formula	space group	method	result
AlB2-type Al<sub>2</sub>Th	-	r2SCAN	6d-projected local density of states at the Fermi level per eV per thorium atom 0.24; 5f-projected local density of states at the Fermi level per eV per thorium atom 0.071; 3p-projected local density of states at the Fermi level per eV per aluminum atom 0.067
Sr2YPtO6	Fm-3m	r2SCAN	interband imaginary permittivity ε″ at 3 eV 0.11; interband imaginary permittivity ε″ at 5 eV 3.0